Simulation summary

According to r²SCAN+rVV10, NaB₃O₅ [C2] has a unit-cell volume (Z = 2) of 182.2 Å³.

According to r²SCAN+D3(BJ), Ta2MoS5Se [Cm] has a volume of the conventional unit cell of 346.2 Å³ and a number of formula units Z of 2.

At the DFT-r2SCAN level, PtPd [Fd-3m] shows a unit cell volume of 483.5 Å³ and a number of atoms in the cell of 32.

At the DFT-PBE level, TiO₂ [P6₂22] shows a volume of the conventional unit cell (9 atoms) of 181.5 Å³.

According to DFT-PBEsol, Pt₃AuAl₈ [Pm3̄m] has a unit cell volume of 207.9 Å³, a number of atoms in the cell of 12 and a volume per atom of 17.32 Å³.

According to DFT-r2SCAN, Lu₃AlO₆ [Cmc2₁] has a volume of the unit cell (Z = 4) of 492.0 Å³.

At the EAM (force field) level, Co₂PtCuAl₂ [P4̄m2] (remark: doubtful: it relaxed to a cell whose proportions differ from the given one's by over 8%) shows a unit-cell volume (6 atoms) of 93.24 Å³.

At the MACE-MPA-0 (machine-learned potential) level, HfTi3P2 [I4mm] shows a conventional cell volume (12 atoms) of 183.5 Å³ and a volume per atom of 15.29 Å³.

At the DFT-r2SCAN level, La₄Mg₃Ga [R3̄m] shows a cell volume V (hexagonal axes) of 721.7 Å³ and a number of atoms in the cell of 24.

At the DFT-HSE06 level, Sr2ZnF6 [I4/mmm] shows a volume of the conventional unit cell (Z = 2) of 252.8 Å³.

At the DFT-PBEsol level, BaPbHf2O6 [P4/mmm] shows a unit cell volume of 142.6 Å³, a number of atoms in the cell of 10 and a volume per atom of 14.26 Å³.

According to DFT-r2SCAN, Zr₅Cd₄PbB₈ [R3m] has a unit cell volume (hexagonal axes, Z = 3) of 778.1 Å³.

At the DFT-r2SCAN level, LaCuGe₃ [Cmmm] shows a volume of the conventional unit cell of 402.8 Å³ and a number of atoms in the cell of 20.

According to DFT-PBE, Ni₂Pd₂GeSi₃ [Pm] has a volume of the conventional unit cell of 112.8 Å³ and a number of formula units Z of 1.

According to DFT-PBEsol, HfZr₂VN₄ [P6̄m2] has a unit cell volume of 86.76 Å³, a number of formula units Z of 1 and a volume per atom of 10.84 Å³.

According to PET-OMat-S (machine-learned potential), TiW₄ [I4/m] has a volume of the unit cell of 160.8 Å³ and a number of atoms in the cell of 10.